Simulation summary

DFT-r2SCAN run on CaC2-type BaO2 finished: hydrostatic pressure coefficient of the energy gap = -0.8 meV/GPa, computed V(dE_g/dV) = 0.06 eV, computed rate of change of the minimum vertical gap with the natural logarithm of volume = 0.06 eV, bulk modulus under hydrostatic loading = 77.1 GPa [experimental value: bulk modulus = 105 GPa]
r2SCAN+rVV10 run on C9H14N4O4 (P21) finished: mean Bader effective charge Q_B of C = 0.69 e, mean Bader effective charge Q_B of H = 0.20 e, mean Bader effective charge Q_B of O = -1.18 e, mean Bader effective charge Q_B of N = -1.05 e
DFT-HSE06 run on Bi1 O6 Os1 Sr1 (P-31c) finished: computed E_g (one spin channel) = 2.00 eV
r2SCAN+rVV10 run on Ba6 I3 Sb1 Te2 (C2/m) finished: modulus of elasticity in shear = 14.8 GPa, Young modulus = 37.8 GPa, Poisson coefficient = 0.27, mass per unit volume = 5.08 g/cm^3, bulk modulus under hydrostatic loading = 27.8 GPa, A_U = 2.9